Simulation summary

Q: What does HSE06 give for the neutral S vacancy (site 2 of 3) in Mg3Zn3S5Se in #8 (periodic cell with 36 atoms)?
A: The average outward breathing displacement of the defect's nearest neighbours is -0.255 Å and the maximum host-atom displacement Δr_max is 0.487 Å.